First-principles data

Q: What does r²SCAN give for triclinic AlTlCu<sub>2</sub>SeS<sub>3</sub> (P1)?
A: The average distance from S to its 4 nearest neighbors is 2.367 angstrom.